Simulation summary

Q: What does HSE06 give for ZrTiSi in P-62m, #189?
A: The volume of the unit cell (Z = 3) is 156.7 Å³.

Task: estimate the r2SCAN result for ScHfPdPt in F-43m, #216.
Answer: volume of the unit cell (Z = 4) 287.4 Å³

Task: estimate the r2SCAN result for Cu4MnSe4 in C2/m, #12.
Answer: volume of the unit cell 328.7 Å³ and number of atoms in the cell 18

Task: estimate the PBEsol result for YSc2Al3N6 in C2/m, #12 (remark: doubtful).
Answer: volume of the unit cell (Z = 2) 254.4 Å³

Q: What does r2SCAN+D3(BJ)-ATM give for rutile GeO2?
A: The volume of the unit cell is 55.55 Å³ and the number of formula units Z is 2.

Q: What does HSE06 give for Sr4SbTe2Cl in I4/mmm, #139?
A: The volume of the unit cell (16 atoms) is 582.3 Å³.

Task: estimate the PBEsol result for FeAu3 in Pmmn, #59.
Answer: volume of the unit cell 127.0 Å³ and number of atoms in the cell 8

Task: estimate the PET-MAD-S 1.6 (machine-learned potential) result for Ga3AlP4 in Amm2.
Answer: volume of the unit cell 325.0 Å³ and number of formula units Z 2

Task: estimate the r2SCAN result for Ba3Ca2Ge2N6 in C2/c, #15.
Answer: volume of the unit cell 945.4 Å³, number of atoms in the cell 52 and volume per atom 18.18 Å³

Q: What does r2SCAN give for Bi2TiO5 in Pnma, #62?
A: The volume of the unit cell (Z = 4) is 487.4 Å³ and the volume per atom is 15.23 Å³.

Task: estimate the r2SCAN result for CsTlF2 in Amm2.
Answer: volume of the unit cell (Z = 2) 203.3 Å³ and volume per atom 25.41 Å³

Q: What does r2SCAN give for Ag3ClF5 in C2/m?
A: The volume of the unit cell (36 atoms) is 574.9 Å³.

Task: estimate the r2SCAN+U result for Cs2TlPuBr6 in Pmmn, #59.
Answer: volume of the unit cell (Z = 2) 892.8 Å³ and volume per atom 44.64 Å³

Q: What does PBEsol give for Cd2Mg3ZnS6 in Pm, #6?
A: The volume of the unit cell (12 atoms) is 272.4 Å³.

Task: estimate the r2SCAN result for TiNb2Ge2 in P4/mbm.
Answer: volume of the unit cell 164.1 Å³ and number of atoms in the cell 10

Q: What does vdW-DF2 give for SrNiF6 in R-3m, #166?
A: The volume of the unit cell (hexagonal axes, 24 atoms) is 310.1 Å³.

Q: What does r2SCAN give for NiRh2S4 in Imma, #74?
A: The volume of the unit cell is 453.0 Å³, the number of atoms in the cell is 28 and the volume per atom is 16.18 Å³.

Q: What does PBE give for Ba3Al2Si2 in Immm, #71?
A: The volume of the unit cell (Z = 2) is 441.0 Å³ and the volume per atom is 31.50 Å³.

Task: estimate the r2SCAN+rVV10 result for BiCuVO6 in P-1, #2.
Answer: volume of the unit cell 424.4 Å³, number of formula units Z 4 and volume per atom 11.79 Å³

Task: estimate the r2SCAN result for BaSrBiSbO6 in R3, #146.
Answer: volume of the unit cell (hexagonal axes) 459.6 Å³, number of atoms in the cell 30 and volume per atom 15.32 Å³

Q: What does LDA give for Ga3Al3P2Sb4 in P3m1, #156?
A: The volume of the unit cell is 304.2 Å³, the number of atoms in the cell is 12 and the volume per atom is 25.35 Å³.

Q: What does PW91 give for NaWO3 in Pm-3m, #221?
A: The volume of the unit cell is 60.02 Å³, the number of formula units Z is 1 and the volume per atom is 12.00 Å³.

Q: What does PBE give for Y6FeSb2 in P-62m, #189?
A: The volume of the unit cell is 244.7 Å³ and the number of atoms in the cell is 9.

Task: estimate the PBE result for BaFe2Se3 in Pnma, #62.
Answer: volume of the unit cell (24 atoms) 603.8 Å³

Q: What does r2SCAN give for YSc4N5 in I4/mmm, #139?
A: The volume of the unit cell (Z = 2) is 242.2 Å³.

Q: What does HSE06 give for Zr6CN4O in C2?
A: The volume of the unit cell is 290.2 Å³ and the number of formula units Z is 2.

Q: What does PBE give for ScInN2 in C2/m, #12?
A: The volume of the unit cell is 196.0 Å³ and the number of formula units Z is 4.

Task: estimate the r2SCAN+SOC result for ZrTiPt2Pd4 in P4/mmm, #123.
Answer: volume of the unit cell 123.6 Å³ and number of formula units Z 1

Task: estimate the r2SCAN+rVV10 result for HgReO3 in Pmmm, #47.
Answer: volume of the unit cell (5 atoms) 73.00 Å³

Q: What does MACE-MPA-0 (machine-learned potential) give for BaSrNi2Ru2Ge4 in C222, #21?
A: The volume of the unit cell is 406.7 Å³, the number of formula units Z is 2 and the volume per atom is 20.33 Å³.

Q: What does rev-vdW-DF2 give for InBr3 in R-3, #148?
A: The volume of the unit cell (hexagonal axes, 24 atoms) is 748.5 Å³.

Q: What does SevenNet-0 (machine-learned potential) give for SmZnSi in P4/nmm, #129?
A: The volume of the unit cell is 121.5 Å³ and the number of atoms in the cell is 6.